Simulation summary

- Ca1 Sb4 V3 in Fmmm, no. 69: DFT-r2SCAN g(E_F) 0.44 per eV per atom
- Au7 Sn9 Sr4 in P-4m2, no. 115: DFT-r2SCAN g(E_F) 0.34 per eV per atom
- Ca1 Ga2 Rh2 in I4/mmm, no. 139: DFT-r2SCAN g(E_F) 0.25 per eV per atom
- Cu2ZnInS4 in I-42m: DFT-r2SCAN g(E_F) 0.56 per eV per atom
- N6 Nb1 Sc3 Zr2 in C2/m, no. 12: DFT-r2SCAN g(E_F) 0.31 per eV per atom
- Ba1 Eu1 Te3 Zn1 in Cmcm, no. 63: r2SCAN+rVV10 g(E_F) 0.082 per eV per atom
- Dy1 Mg1 Sn1 in I4/mmm, no. 139: DFT-r2SCAN g(E_F) 0.33 per eV per atom
- Ag1 La3 in Imm2, no. 44: DFT-r2SCAN g(E_F) 0.94 per eV per atom